orthorhombic intermetallic Hf2Ni3Al5 [Cmc2_1] / r2SCAN / bulk modulus B 142 GPa
orthorhombic La2Sc3P4As [Imm2] / HSE06 / ΔE_f -1.60 eV atom⁻¹
tetragonal intermetallic Y2RuNi [P4/mmm] / r2SCAN / average DOS within approximately ±0.4 eV of the Fermi level 0.445 states/eV per atom
C16H12BrNO [P-1] / r2SCAN+rVV10 / C24 -2.4 GPa / C25 -0.5 GPa / C26 -4.6 GPa / C34 -4.8 GPa / C35 -5.2 GPa / C36 3.4 GPa
skutterudite Co2Ge3S3 [R-3], (11-20) slab, outermost layer S, subsurface Ge, from the bulk band edges / r2SCAN / surface ionization potential 4.81 eV
LaHO [P4/nmm], electrons / r2SCAN + spin-orbit coupling / maximum power factor divided by relaxation time at 300 K with a Seebeck coefficient magnitude of at least 100 μV/K 3.4 ×10¹⁰ W/(m K² s)
orthorhombic CsBaP (cesium barium phosphide) [Pnma], temperature: 300 / Boltzmann equation in r2SCAN+rVV10 / r²SCAN+rVV10 κ_l,avg at T = 300 K 1.22 W/m·K / smallest principal value of the lattice thermal conductivity tensor at 300 K from the Boltzmann transport equation with r²SCAN 0.96 W/m·K / κ_L,max/κ_L,min at 300 K (r2SCAN, BTE) 1.55 / r2SCAN BTE mode-averaged phonon linewidth normalized by frequency at 300 K 2.01 % / off-diagonal share of the lattice thermal conductivity at 300 K from r2SCAN Boltzmann transport 6.81 %
amorphous Si42Al39B19 oxide / r2SCAN (remark: a learned potential made the glass) / static relative permittivity ε_r 5.038
Y2Ni4GaSi3 [P-4m2] / r2SCAN / ω_p 4.61 eV / r.m.s. Fermi speed 4.76 ×10⁵ m/s / ρ_0λ product 11.5 ×10⁻¹⁶ Ω m² / lowest plasma frequency ω_p 3.40 eV / highest plasma frequency ω_p in any direction 5.11 eV / ρ × λ (best axis) 9.33 ×10⁻¹⁶ Ω m²
rhombohedral CuFeF6 (copper iron fluoride) [R-3] / r2SCAN+U / root-mean-square displacement of Cu along one axis at 298 K 0.072 angstrom / root-mean-square displacement of Fe along one axis at 298 K 0.074 angstrom / root-mean-square displacement of F along one axis at 298 K 0.104 angstrom
orthorhombic intermetallic Hf2ZrIr2In3 [Amm2] / r2SCAN / bulk modulus B 141 GPa
tetragonal CuAlSe2 (copper aluminium diselenide) [I-42d] / dielectric-dependent hybrid r2SCAN / calculated band gap with SOC 2.59 eV [lab value: band gap = 2.7 eV (chalcopyrite, direct)]